Computed values

According to r2SCAN+rVV10, monoclinic Na2PSe2S [C2/m, monoclinic] has a ΔE(VB1–VB2) of 0.33 eV.